{"formula": "amorphous Y2O3", "case": "Mg interstitial, site average, EF = 0 at the VBM, chemical potential of Mg set to hcp bulk", "xc": "r²SCAN", "remark": "the same calculation in HSE06 failed its lab check; a learned potential made the glass", "ΔHf of the defect, charge state +2 [eV]": -5.16, "ΔHf of the defect, charge state +1 [eV]": -1.45, "ΔHf of the defect, charge state 0 [eV]": 2.28}
{"formula": "amorphous La2Si2O7", "case": "O-site vacancy, mean across sites, Fermi energy at the valence band edge, with molecular O2 as the reference state", "xc": "r²SCAN", "remark": "the same calculation in HSE06 failed its lab check; a learned potential made the glass", "ΔHf of the defect, charge state +2 [eV]": -0.51, "ΔHf of the defect, charge state +1 [eV]": 3.27, "ΔHf of the defect, charge state 0 [eV]": 5.40, "ΔHf of the defect, charge state -1 [eV]": 9.81, "ΔHf of the defect, charge state -2 [eV]": 14.57}
{"formula": "amorphous GeO2", "case": "N interstitial, mean across sites, Fermi energy at the valence band edge, with molecular N2 as the reference state", "xc": "HSE06", "remark": "this method failed its lab check; a learned potential made the glass", "ΔHf of the defect, charge state +1 [eV]": 1.05, "ΔHf of the defect, charge state 0 [eV]": 3.44, "ΔHf of the defect, charge state -1 [eV]": 7.32, "ΔHf of the defect, charge state -2 [eV]": 12.76}
{"formula": "amorphous Hf2Si2N2O5", "case": "Br replacing O, site average, EF = 0 at the valence band edge, reference phases: solid Br2, O2 molecule", "xc": "r²SCAN", "remark": "the same calculation in HSE06 failed its lab check in oxides; a learned potential made the glass", "ΔHf of the defect, charge state +1 [eV]": 2.65, "ΔHf of the defect, charge state 0 [eV]": 5.20, "ΔHf of the defect, charge state -1 [eV]": 7.89}